Nb3Cu2AuZn6 in Cmmm by HSE06 => calculated energy band gap 0.00 eV
Cu2ZnHfS4 in I-42m, +1.6% biaxial strain in the (001) plane, other dimensions held by HSE12s+SOC => calculated energy band gap 2.49 eV
monoclinic Mo2As3 in C2/m by r2SCAN => imaginary part of the interband dielectric function at 3 eV 18, imaginary part of the interband dielectric function at 5 eV 16
monoclinic titanium(IV) sulfite (Ti(SO3)2) in P2_1/c by r²SCAN+U => shortest S–O distance 1.52 angstrom, shortest Ti–O distance 1.92 angstrom
cubic V4CuS8 in F-43m by r2SCAN (remark: metallic, and in good metals electrons carry most of the heat) => ratio of bulk modulus to shear modulus 3.50, longitudinal sound velocity vL 5.30 km/s, transverse elastic wave velocity vt 2.41 km/s, Debye sound velocity vD 2.72 km/s, Debye temperature θD 312 K, κL,min 0.84 W/(m·K)
orthorhombic In2Ni2Ca3 in Pbcm by r2SCAN => Ni 3d orbital occupancy per atom 9.0, occupied Ni 3d band center relative to the Fermi level -1.35 eV, In 5s orbital occupancy per atom 1.5, occupied In 5s band center relative to the Fermi level -5.58 eV, In 5p orbital occupancy per atom 3.1, occupied In 5p band center relative to the Fermi level -1.73 eV
orthorhombic Zn8Ag4Ge in Pmm2 by r2SCAN => Ge 4p orbital occupancy per atom 3.6, occupied Ge 4p band center relative to the Fermi level -2.80 eV
Hf4PdAl in I422 by r2SCAN => plasma frequency 2.49 eV, Fermi velocity vF (rms) 2.13 ×10⁵ m/s, ρλ 19.4 ×10⁻¹⁶ Ω m², min. plasma freq. 2.00 eV, ωp,max 3.25 eV, ρ0λ along the best axis 12.6 ×10⁻¹⁶ Ω m²